DFT results

When orthorhombic Ba2SrO3 (Immm) is calculated with HSE06, the calculated minimum vertical gap between the valence and conduction bands is 3.54 eV and the calculated fundamental gap including spin–orbit effects is 3.52 eV.

We ran r2SCAN on tetragonal Y2MnNi3Ga4 (P-4m2) and found that its C11 is 134 GPa, its C12 is 92.7 GPa, its C13 is 95.0 GPa, its C33 is 150 GPa, its C44 is 51.8 GPa and its C66 is 44.5 GPa.